* Mn₃CoNi₄Al₈ (space group I4/mmm): DFT-r2SCAN (remark: doubtful) unit cell volume 396.9 Å³, number of formula units Z 2, volume per atom 12.40 Å³